When NbF4 [I4/mmm] (+2% uniaxial strain along [100]) is calculated with r2SCAN+rVV10 (remark: without LO-TO splitting), the top optical phonon is 644 cm-1.

When Ga2In3As4Sb [R3m] (pressure: 4.5 GPa) is calculated with optPBE-vdW (remark: without LO-TO splitting), the top optical phonon is 261 cm-1.

When NiBaS3 [P63/mmc] is calculated with PET-OMAD-S (machine-learned potential) (remark: without LO-TO splitting), the top optical phonon is 339 cm-1.

We ran PBEsol on Al4AgZnAu4Sr2 [C2/m] (remark: without LO-TO splitting) and found that its top optical phonon is 303 cm-1.

We ran PET-OMat-S (machine-learned potential) on Hg3Zn4S6Se [R3m] (pressure: 1 GPa) (remark: without LO-TO splitting) and found that its top optical phonon is 326 cm-1.

When ZnHg2Cd2Se5 [Imm2] is calculated with PET-OMat-S (machine-learned potential) (remark: without LO-TO splitting), the top optical phonon is 194 cm-1.

We ran vdW-DF-C09 on AlGaIn2Sb4 [Amm2] (remark: without LO-TO splitting) and found that its top optical phonon is 300 cm-1.

We ran PBEsol on ZnCd2Mg3Se6 [P3m1] (remark: without LO-TO splitting) and found that its top optical phonon is 314 cm-1.

We ran r2SCAN on tetragonal CuZr2 (remark: without LO-TO splitting) and found that its top optical phonon is 214 cm-1.

When unstrained SnO2 (rutile, P42/mnm) is measured, the highest zone-centre phonon is 776 cm⁻¹ (B2g Raman). We ran r2SCAN on α-PbO2-type SnO2 [Pbcn] (+3.6% shear strain between [010] and [100]) (remark: without LO-TO splitting) and found that its top optical phonon is 748 cm-1.

When CaCoP2O7 [P-1] is calculated with r2SCAN+U (remark: without LO-TO splitting), the top optical phonon is 1184 cm-1.

We ran r2SCAN on Zn2ZrMg [P4/mmm] (remark: without LO-TO splitting) and found that its top optical phonon is 244 cm-1.

We ran r2SCAN on Ru3Nb2La [P4/mmm] ((100) biaxial strain, ε = +0.8%) (remark: without LO-TO splitting) and found that its top optical phonon is 265 cm-1.

When Ba3VSe5 [I4/mcm] is calculated with PBEsol (remark: without LO-TO splitting), the top optical phonon is 359 cm-1.

We ran PET-MAD-S 1.6 (machine-learned potential) on HfTa2V3C6 [P4/mmm] (remark: without LO-TO splitting) and found that its top optical phonon is 712 cm-1.

We ran r2SCAN+U on Co3NiMgO8 [R-3m] (remark: has imaginary modes; without LO-TO splitting) and found that its top optical phonon is 636 cm-1.

In the lab, MgTe (phase not stated) shows a zone-centre TO phonon of 235 cm⁻¹ (300 K, Raman spectroscopy). We ran PBEsol on magnesium telluride [F-43m] (remark: without LO-TO splitting) and found that its top optical phonon is 239 cm-1.

We ran PET-MAD-S 1.6 (machine-learned potential) on Tl2H2I3Br [Fmm2] ((001) biaxial strain, ε = -1%) (remark: without LO-TO splitting) and found that its top optical phonon is 1280 cm-1.

We ran MACE-MPA-0 (machine-learned potential) on CrTiSiC3 [P3m1] (on the lattice of WTiSiC3) (remark: without LO-TO splitting) and found that its top optical phonon is 573 cm-1.

When InGa3P2As2 [P3m1] (at 4 GPa) is calculated with LDA (remark: without LO-TO splitting), the top optical phonon is 393 cm-1.

We ran HSE03 on V3Se [Pm-3n] (remark: without LO-TO splitting) and found that its top optical phonon is 296 cm-1.

When GaK3H2F4 [C2/m] is calculated with PET-MAD-S 1.6 (machine-learned potential) (remark: without LO-TO splitting), the top optical phonon is 1785 cm-1.

We ran MACE-MPA-0 (machine-learned potential) on HfSn3S7Se [R3m] (remark: without LO-TO splitting) and found that its top optical phonon is 319 cm-1.

We ran HSE03 on HgBaAsH [P4/nmm] ((001) biaxial strain, ε = -1%) (remark: without LO-TO splitting) and found that its top optical phonon is 769 cm-1.